Computed values

compound  space group  theory  result
monoclinic In2SbGaAlAs5  #8  BEEF-vdW  unit-cell volume (20 atoms) 565.5 Å³
trigonal Y2HfAs3  #164  HSE06  unit-cell volume (6 atoms) 135.6 Å³; volume per atom 22.61 Å³
Pd4Bi  I4/m  r²SCAN  volume of the conventional unit cell 167.4 Å³; number of atoms in the cell 10; volume per atom 16.74 Å³
rhombohedral Li2YReO6  #146  r²SCAN  unit cell volume (hexagonal axes) 335.4 Å³; number of formula units Z 3
monoclinic MnRu5Sn6  #12  HSE06  unit cell volume (24 atoms) 469.9 Å³
tetragonal RbNa2BP2  #139  r²SCAN+rVV10  unit cell volume (Z = 2) 310.9 Å³; volume per atom 25.91 Å³
monoclinic KHf2Se4  #10  PBE  unit-cell volume (Z = 1) 201.5 Å³
tetragonal HgTl2ClF  #119  PET-MAD-S 1.6 (machine-learned potential)  volume of the conventional unit cell (10 atoms) 304.7 Å³
TiPt2  Immm  r²SCAN  conventional cell volume (Z = 2) 91.45 Å³; volume per atom 15.24 Å³
monoclinic Sr2Ca2Cd2P2BiSb  #8  PBEsol  cell volume V 555.1 Å³; number of formula units Z 2
orthorhombic Y2ZnTe  #63  optB86b-vdW  cell volume 416.8 Å³; number of atoms in the cell 16; volume per atom 26.05 Å³
hexagonal Sc3AlC  #194  MS-PBEl  volume of the unit cell 190.5 Å³; number of formula units Z 2; volume per atom 19.05 Å³
monoclinic WTa4Nb2  #8  PBEsol  volume of the conventional unit cell 242.0 Å³; number of formula units Z 2
tetragonal Zr4HfGa  #123  PBEsol  unit-cell volume 125.3 Å³; number of atoms in the cell 6; volume per atom 20.88 Å³
orthorhombic OsC2O2I2  #43  r²SCAN+rVV10  volume of the conventional unit cell 1240 Å³; number of formula units Z 8; volume per atom 22.15 Å³
tetragonal S  #123  PBE  volume of the unit cell (1 atom) 17.24 Å³